HSE06 predicts that wurtzite InP (P63mc) has a magnetic moment per formula unit of 0.00 μB.

r2SCAN gives EuNi4B (P6/mmm) a total spin moment per formula unit of 6.58 μB.

HSE06 predicts that FeRu3Zn12 (Amm2, orthorhombic) (remark: another spin order may be lower) has a total magnetization of 4.02 μB per formula unit.

r2SCAN predicts that shandite-type Ni3Pb2Se2 (R-3m, rhombohedral) (remark: the magnetic order is undecided) has a net magnetisation per formula unit of 0.31 Bohr magnetons.

v2-sregTM predicts that MnS (I-4m2, tetragonal) has a net moment of 0.00 μB/formula unit.

r2SCAN gives Ca2YMg4Ge4 (Immm, orthorhombic) a magnetic moment of 0.00 μB/formula unit.

r2SCAN predicts that SrCaTiO4 (Pbcm) has a net magnetic moment of 0.00 μB per formula unit.

r2SCAN gives Li2ZnGeO4 (I-4m2, tetragonal) a net moment of 0.00 μB/formula unit.